First-principles data

crystal	space group	case	measured	theory	result
Al1 Cu1 Hg2 S4	I-4, No. 82	-	-	the study of doping limits (r2SCAN, against HSE06's band edges)	n-type doping limit below the CBM 0.11 eV; E_pin(p-type) − E_VBM 0.33 eV; minimum of the electron and hole doping limits 0.11 eV
MgZnO2	P3m1	-	-	HSE06	V/N 12 Å3/atom
beta-Cu2P2O7	-	-	Cu2P2O7 (C2/c): density 4.15 g/cm³	r2SCAN	modulus of rigidity 49.5 GPa; Young's modulus 128 GPa; negative ratio of transverse to axial strain 0.29; mass density 4.12 g/cc; modulus of hydrostatic compression 82.6 GPa; universal anisotropy index A^U 3.9
C2H12Cl4N6Zn	P-1	-	-	r2SCAN+rVV10	conduction-band effective mass at 10° to the b direction 0.52 m0; me* at 12° from [10−1] 0.62 m0; me* at 28° from [101] 0.77 m0
As4 Mo1 Ta1 W2	Pmm2, No. 25	on the lattice of TaW2MoP4	-	rev-vdW-DF2	electronic DOS in a window of about ±0.2 eV centered on the Fermi energy 0.454 states/eV per atom
CaYb2O4	Pnma	-	-	r2SCAN	opposite-spin valence band edge below the VBM 0.49 eV; absolute difference between majority- and minority-spin CBM energies 3.05 eV
NaMgH3	Pnma	at 300 K	-	r2SCAN	lattice contribution to the thermal conductivity 6.0 W/(m·K); lattice thermal conductivity κl in the absence of isotopic disorder 6.1 W/(m·K); lattice thermal conductivity κL for 100 nm grains 4.1 W/(m·K); lattice component of thermal diffusivity 2.9 mm²/s; isochoric volumetric heat capacity 2.09 MJ/(m³ K); mode-heat-capacity-weighted average anharmonic linewidth as a percentage of frequency 3.7
Fe1 O15 P5	P21/m, No. 11	-	-	r2SCAN+U+rVV10	Fe 3d PDOS per atom integrated over occupied states 5.6; centre of gravity of the occupied Fe 3d states with respect to the top of the valence band -5.40 eV; P 3p PDOS per atom integrated over occupied states 1.1; centre of gravity of the occupied P 3p states with respect to the top of the valence band -5.77 eV; O 2p PDOS per atom integrated over occupied states 4.9; centre of gravity of the occupied O 2p states with respect to the top of the valence band -2.92 eV